First-principles data

At the r2SCAN level, LaCuSeS (P2_1/c) shows a vibrational entropy at 50 K of 19.2 J/(mol K), a vibrational entropy at 100 K of 55.6 J/(mol K), a vibrational entropy at 200 K of 111.6 J/(mol K), a vibrational entropy at 298 K of 148.4 J/(mol K), a vibrational entropy at 600 K of 216.0 J/(mol K) and a vibrational entropy at 1000 K of 266.8 J/(mol K).
According to r2SCAN, the silver cadmium aluminum oxide AgCd2AlO4 (I-42m) has a vibrational entropy at 50 K of 38.4 J/(mol K), a vibrational entropy at 100 K of 85.6 J/(mol K), a vibrational entropy at 200 K of 160.8 J/(mol K), a vibrational entropy at 298 K of 219.2 J/(mol K), a vibrational entropy at 600 K of 341.6 J/(mol K) and a vibrational entropy at 1000 K of 439.2 J/(mol K).
According to r2SCAN, La3GaOS5 (Pnma) has a vibrational entropy at 50 K of 29 J/(mol K), a vibrational entropy at 100 K of 97 J/(mol K), a vibrational entropy at 200 K of 219 J/(mol K), a vibrational entropy at 298 K of 306 J/(mol K), a vibrational entropy at 600 K of 472 J/(mol K) and a vibrational entropy at 1000 K of 598 J/(mol K).
According to r2SCAN, the praseodymium zinc germanide Pr2Zn6Ge3 (P-62m) has a vibrational entropy at 50 K of 51 J/(mol K), a vibrational entropy at 100 K of 156 J/(mol K), a vibrational entropy at 200 K of 315 J/(mol K), a vibrational entropy at 298 K of 417 J/(mol K), a vibrational entropy at 600 K of 605 J/(mol K) and a vibrational entropy at 1000 K of 744 J/(mol K).
At the r2SCAN level, YbPdH3 (Pm-3m) shows a vibrational entropy at 50 K of 15.5 J/(mol K), a vibrational entropy at 100 K of 40.0 J/(mol K), a vibrational entropy at 200 K of 75.5 J/(mol K), a vibrational entropy at 298 K of 102.5 J/(mol K), a vibrational entropy at 600 K of 166.5 J/(mol K) and a vibrational entropy at 1000 K of 223.0 J/(mol K).
According to r2SCAN, Ag2AlBO4 (I-4) has a vibrational entropy at 50 K of 21.6 J/(mol K), a vibrational entropy at 100 K of 57.6 J/(mol K), a vibrational entropy at 200 K of 118.4 J/(mol K), a vibrational entropy at 298 K of 168.0 J/(mol K), a vibrational entropy at 600 K of 280.0 J/(mol K) and a vibrational entropy at 1000 K of 374.4 J/(mol K).
According to r2SCAN, calcite-type GaBO3 has a vibrational entropy at 50 K of 1.5 J/(mol K), a vibrational entropy at 100 K of 9.5 J/(mol K), a vibrational entropy at 200 K of 35.5 J/(mol K), a vibrational entropy at 298 K of 61.5 J/(mol K), a vibrational entropy at 600 K of 125.0 J/(mol K) and a vibrational entropy at 1000 K of 181.5 J/(mol K).
According to r2SCAN, MgSn(PO4)2 (C2/m) has a vibrational entropy at 50 K of 7 J/(mol K), a vibrational entropy at 100 K of 36 J/(mol K), a vibrational entropy at 200 K of 108 J/(mol K), a vibrational entropy at 298 K of 175 J/(mol K), a vibrational entropy at 600 K of 335 J/(mol K) and a vibrational entropy at 1000 K of 474 J/(mol K).
At the r2SCAN level, Hf2(CN2)N2 (P-3m1) shows a vibrational entropy at 50 K of 9.8 J/(mol K), a vibrational entropy at 100 K of 35.7 J/(mol K), a vibrational entropy at 200 K of 88.2 J/(mol K), a vibrational entropy at 298 K of 130.9 J/(mol K), a vibrational entropy at 600 K of 226.1 J/(mol K) and a vibrational entropy at 1000 K of 305.9 J/(mol K).
At the r2SCAN+U level, LiMn3(HSeO3)6(SeO3)2 (R-3) shows a vibrational entropy at 50 K of 84 J/(mol K), a vibrational entropy at 100 K of 244 J/(mol K), a vibrational entropy at 200 K of 546 J/(mol K), a vibrational entropy at 298 K of 798 J/(mol K), a vibrational entropy at 600 K of 1357 J/(mol K) and a vibrational entropy at 1000 K of 1831 J/(mol K).
According to r2SCAN, BeP2 (P21/c) has a vibrational entropy at 50 K of 1.2 J/(mol K), a vibrational entropy at 100 K of 8.1 J/(mol K), a vibrational entropy at 200 K of 27.3 J/(mol K), a vibrational entropy at 298 K of 46.5 J/(mol K), a vibrational entropy at 600 K of 90.3 J/(mol K) and a vibrational entropy at 1000 K of 126.6 J/(mol K).
At the r2SCAN level, LiBiPd2O4 (P4/nmm) shows a vibrational entropy at 50 K of 16.0 J/(mol K), a vibrational entropy at 100 K of 47.2 J/(mol K), a vibrational entropy at 200 K of 110.4 J/(mol K), a vibrational entropy at 298 K of 164.8 J/(mol K), a vibrational entropy at 600 K of 285.6 J/(mol K) and a vibrational entropy at 1000 K of 383.2 J/(mol K).